{"formula": "PtF4 (100) covered by TiAl (101)", "xc": "r2SCAN+rVV10", "remark": "this method failed a lab check: work of separation", "separation work [J/m^2]": 9.28}
{"formula": "InTaP2O8", "sg": "No. 12", "xc": "r²SCAN", "formation energy per atom [eV atom⁻¹]": -2.42}